Calculated properties

Within r2SCAN+rVV10, pyrite-type PtAs2 (100) with a tetragonal PbTiO3 (210) overlayer is found to have a minimum atom–atom distance between film and substrate of 1.82 angstrom and an interface dipole Δ of -1.01 eV.
ReO3-type ScF3 (110) with a monoclinic MoTe2 (001) overlayer was studied in r2SCAN+rVV10, where its minimum atom–atom distance between film and substrate equals 2.94 angstrom and its interface dipole Δ equals -1.34 eV.
Within r2SCAN+rVV10, cubic Si (100) with an orthorhombic AlO2H (100) overlayer is found to have a minimum atom–atom distance between film and substrate of 1.51 angstrom and an interface dipole Δ of -1.51 eV.
Within r2SCAN+rVV10, hexagonal BN (0001) with a face-centered cubic Pt (111) overlayer is found to have a minimum atom–atom distance between film and substrate of 3.18 angstrom and an interface dipole Δ of 0.97 eV.